Simulation summary

chalcopyrite copper indium telluride, -0.5% biaxial strain in the (110) plane | PET-OMAD-S (machine-learned potential) | lowest optical phonon frequency at Γ (imaginary shown as negative) 45.39 1/cm
MnRhPtGa in F-43m, on the lattice of MnRhPtAl | DFT (PBEsol) | lowest optical phonon frequency at Γ (imaginary shown as negative) 138.9 1/cm